Simulation summary

BiLaO4 (C2/c, #15) by DFT (r2SCAN) → rms displacement along one axis at 298 K (La) 0.071 Å, rms displacement along one axis at 298 K (Bi) 0.066 Å, rms displacement along one axis at 298 K (O) 0.089 Å
hafnium(IV) nitride (Hf3N4) (Fd-3m, #227) by DFT (r2SCAN) → rms displacement along one axis at 298 K (Hf) 0.058 Å, rms displacement along one axis at 298 K (N) 0.065 Å
Zr2Ge (P-62m, #189) by DFT (r2SCAN) → rms displacement along one axis at 298 K (Zr) 0.067 Å, rms displacement along one axis at 298 K (Ge) 0.073 Å
Ti2Se (Pnma) by DFT (r2SCAN) → rms displacement along one axis at 298 K (Ti) 0.070 Å, rms displacement along one axis at 298 K (Se) 0.065 Å